First-principles data

Calculations on Sr3YFe2O9 (P-3m1) with r²SCAN+U yield a ρ × λ (worst axis) of 43.4 ×10⁻¹⁶ Ω m² and a spin polarisation of the current of 100 %.